| Crystal | Symmetry | Theory | Result |
|---|---|---|---|
| orthorhombic SrTeS3 | Pna21 | r2SCAN+rVV10 | compression modulus 32 GPa |
| tetragonal Ra2CuSi2O7 | P-421m | r2SCAN+U | ΔE_hull 18 meV/atom; theoretical density 5.90 g/cc; energy of formation including the spin-orbit interaction -2.833 eV/atom |